We ran r²SCAN on Ti5NiRu4 [P4/mmm, tetragonal] and found that its Ti 3d contribution to N(E_F) in states per eV per Ti atom is 0.42, its Ni 3d contribution to N(E_F) in states per eV per Ni atom is 0.29 and its Ru 4d contribution to N(E_F) in states per eV per Ru atom is 0.12.

We ran r²SCAN on BaNi8P4 [I4/m, tetragonal] and found that its Ba 5d contribution to N(E_F) in states per eV per Ba atom is 0.32, its Ni 3d contribution to N(E_F) in states per eV per Ni atom is 0.61 and its P 3p contribution to N(E_F) in states per eV per P atom is 0.39.

We ran r²SCAN+rVV10 on CaInSe2 [P4/mmm, tetragonal] and found that its Ca 3d contribution to N(E_F) in states per eV per Ca atom is 0.044, its In 5s contribution to N(E_F) in states per eV per In atom is 0.46, its In 5p contribution to N(E_F) in states per eV per In atom is 0.14 and its Se 4p contribution to N(E_F) in states per eV per Se atom is 0.21.

We ran r²SCAN+rVV10 on Y5Bi2Sb2 [Cmce, orthorhombic] and found that its Y 4d contribution to N(E_F) in states per eV per Y atom is 0.80, its Bi 6s contribution to N(E_F) in states per eV per Bi atom is 0.008, its Bi 6p contribution to N(E_F) in states per eV per Bi atom is 0.066, its Sb 5s contribution to N(E_F) in states per eV per Sb atom is 0.007 and its Sb 5p contribution to N(E_F) in states per eV per Sb atom is 0.082.

We ran r²SCAN on LaCuGa2Si [Imm2, orthorhombic] and found that its La 5d contribution to N(E_F) in states per eV per La atom is 0.29, its La 4f contribution to N(E_F) in states per eV per La atom is 0.12, its Cu 3d contribution to N(E_F) in states per eV per Cu atom is 0.069, its Ga 4s contribution to N(E_F) in states per eV per Ga atom is 0.046, its Ga 4p contribution to N(E_F) in states per eV per Ga atom is 0.15 and its Si 3p contribution to N(E_F) in states per eV per Si atom is 0.21.

We ran r²SCAN on Ti3CrRh2 [Cmmm] and found that its Ti 3d contribution to N(E_F) in states per eV per Ti atom is 0.31, its Cr 3d contribution to N(E_F) in states per eV per Cr atom is 0.39 and its Rh 4d contribution to N(E_F) in states per eV per Rh atom is 0.25.

We ran r²SCAN on Pr2Al3Ge4 [Cmce, orthorhombic] and found that its Pr 5d contribution to N(E_F) in states per eV per Pr atom is 0.37, its Al 3p contribution to N(E_F) in states per eV per Al atom is 0.11, its Ge 4s contribution to N(E_F) in states per eV per Ge atom is 0.036 and its Ge 4p contribution to N(E_F) in states per eV per Ge atom is 0.15.

We ran r²SCAN+rVV10 on Au2S [P4/nmm] and found that its Au 5d contribution to N(E_F) in states per eV per Au atom is 0.004 and its S 3p contribution to N(E_F) in states per eV per S atom is 0.005.

We ran r²SCAN on V7Ge [I4/mmm, tetragonal] and found that its V 3d contribution to N(E_F) in states per eV per V atom is 0.87, its Ge 4s contribution to N(E_F) in states per eV per Ge atom is 0.025 and its Ge 4p contribution to N(E_F) in states per eV per Ge atom is 0.20.

When PdAl7 [Cmcm, orthorhombic] is calculated with r²SCAN, the Pd 4d contribution to N(E_F) in states per eV per Pd atom is 0.19 and the Al 3p contribution to N(E_F) in states per eV per Al atom is 0.22.

When CoNi2Zn4 [I4/mmm] is calculated with r²SCAN, the Co 3d contribution to N(E_F) in states per eV per Co atom is 0.54, the Ni 3d contribution to N(E_F) in states per eV per Ni atom is 0.48 and the Zn 3d contribution to N(E_F) in states per eV per Zn atom is 0.010.

We ran r²SCAN on SrGe5 [Imma, orthorhombic] and found that its Sr 4d contribution to N(E_F) in states per eV per Sr atom is 0.18, its Ge 4s contribution to N(E_F) in states per eV per Ge atom is 0.058 and its Ge 4p contribution to N(E_F) in states per eV per Ge atom is 0.19.

When SrLa2Zn3 [P4/mmm, tetragonal] is calculated with r²SCAN, the Sr 4d contribution to N(E_F) in states per eV per Sr atom is 0.71, the La 5d contribution to N(E_F) in states per eV per La atom is 1.07, the La 4f contribution to N(E_F) in states per eV per La atom is 0.14 and the Zn 3d contribution to N(E_F) in states per eV per Zn atom is 0.011.

When EuMg3Ge3 [Cmcm, orthorhombic] is calculated with r²SCAN, the Eu 5d contribution to N(E_F) in states per eV per Eu atom is 0.25, the Eu 4f contribution to N(E_F) in states per eV per Eu atom is 0.26, the Ge 4s contribution to N(E_F) in states per eV per Ge atom is 0.036 and the Ge 4p contribution to N(E_F) in states per eV per Ge atom is 0.11.

We ran r²SCAN on ScPd2Ga2 [Pmmn] and found that its Sc 3d contribution to N(E_F) in states per eV per Sc atom is 0.92, its Pd 4d contribution to N(E_F) in states per eV per Pd atom is 0.25, its Ga 4s contribution to N(E_F) in states per eV per Ga atom is 0.057 and its Ga 4p contribution to N(E_F) in states per eV per Ga atom is 0.41.

We ran r²SCAN on ScNi4Zn [F-43m, cubic] and found that its Sc 3d contribution to N(E_F) in states per eV per Sc atom is 0.20, its Ni 3d contribution to N(E_F) in states per eV per Ni atom is 0.72 and its Zn 3d contribution to N(E_F) in states per eV per Zn atom is 0.004.